[DFT (PBEsol)] L12 NbRh3: effective isotropic shear modulus μ = 166 GPa, isotropic Young's modulus = 417 GPa, Poisson coefficient ν in the isotropic approximation = 0.255, elastic tensor component C11 = 448 GPa, elastic tensor component C12 = 201 GPa, elastic tensor component C13 = 201 GPa